DFT results

Q: What does r2SCAN give for Nb5Fe3 [No. 123] (remark: the magnetic order is undecided)?
A: The total spin moment is 3.53 μB per formula unit.

Q: What does r2SCAN+rVV10 give for Sc3Si5 [No. 189]?
A: The net magnetic moment per f.u. is 0.00 μ_B.

Q: What does PBEsol give for Ca4Zn3Si [No. 25]?
A: The magnetic moment per formula unit is 0.00 μB.

Task: estimate the r2SCAN+SOC result for L12 CrPd3 [No. 221] (remark: not the ground state).
Answer: net magnetic moment 3.17 μB per formula unit

Task: estimate the r2SCAN result for K2TlNpF8 [No. 119].
Answer: total magnetic moment 2.00 μB/formula unit

Q: What does LAK give for MnS2 [Pnma]?
A: The magnetic moment is 0.00 μB per formula unit.

Q: What does r2SCAN+rVV10 give for RbPt3In5Ga [P3m1]?
A: The magnetic moment is 0.00 μB per formula unit.

Task: estimate the r2SCAN result for Cu3CoPt2Ni2 [No. 47] (remark: another spin order may be lower).
Answer: magnetic moment 4.01 μB/formula unit

Q: What does PBEsol+SOC give for Ti3Co2Cu [No. 164] (remark: another spin order may be lower)?
A: The total magnetization is 1.00 μB per formula unit.

Task: estimate the HSE06 result for Mn2SiO4 [Pnma] (remark: in its own antiferromagnetic order).
Answer: net moment 0.00 μB/formula unit

Q: What does r2SCAN give for HoCuIn [No. 189] (remark: 4f moments left out)?
A: The net moment is 0.00 μB/formula unit.

Task: estimate the r2SCAN result for Ta9Zn [No. 65].
Answer: total magnetic moment 0.00 μB/formula unit